At the DFT (PBEsol) level, SrPbHf2O6 in Fm-3m shows a formation energy from the elements of -3.1 eV/atom.
At the r2SCAN+rVV10 level, KAgPo in P4/nmm shows a formation energy from the elements of -0.6 eV/atom.
At the r2SCAN+rVV10 level, Ba2MgH6 in P-3m1 shows a formation energy from the elements of -0.6 eV/atom.
According to r2SCAN+rVV10, RhO(OH) in R3m, no. 160 has a formation energy from the elements of -1.0 eV/atom.
At the r2SCAN+rVV10 level, Li2Ge4Te5 in P-3m1 shows a formation energy from the elements of -0.3 eV/atom.
At the DFT (PBEsol) level, TeO$_{2}$ in C2/c, no. 15 shows a formation energy from the elements of -1.1 eV/atom. Measurements on TeO2 (P41212) find a formation enthalpy of -77.1 kcal/mol (298 K).
According to DFT (PBEsol), BaHg$_{4}$In$_{2}$Ge$_{2}$ in P4/mmm, no. 123 has a formation energy from the elements of -0.2 eV/atom.
At the DFT (r2SCAN) level, MgSb$_{2}$O$_{4}$ in P2$_{1}$/c, no. 14 shows a formation energy from the elements of -1.8 eV/atom.
At the DFT (r2SCAN) level, TaTi$_{2}$B$_{6}$ in R-3m, no. 166 (remark: doubtful: it includes the strain energy of another functional's geometry) shows a formation energy from the elements of -1.0 eV/atom.
At the DFT (r2SCAN) level, MnPdAs in Pnma, no. 62 shows a formation energy from the elements of -0.4 eV/atom.
According to r2SCAN+rVV10, Li$_{2}$CoRhO$_{4}$ in R-3m, no. 166 (nonmagnetic calculation) has a formation energy from the elements of -1.6 eV/atom.
At the r2SCAN+U+rVV10 level, FePdCl$_{6}$ in C2, no. 5 shows a formation energy from the elements of -0.7 eV/atom.